First-principles data

Q: What does DD-RSH-CAM give for a missing O atom (v_{O}) in triclinic Na₄PbO₄ in P1̄ (2i Wyckoff site with reduced coordinates (0.01, 0.69, 0.62)) (remark: further charges may be stable)?
A: The trap level Et − Ev (+/2+) is 2.70 eV, the trap depth Ec − Et (+/2+) is 2.11 eV, the trap level Et − Ev (0/+) is 2.97 eV and the trap depth Ec − Et (0/+) is 1.84 eV.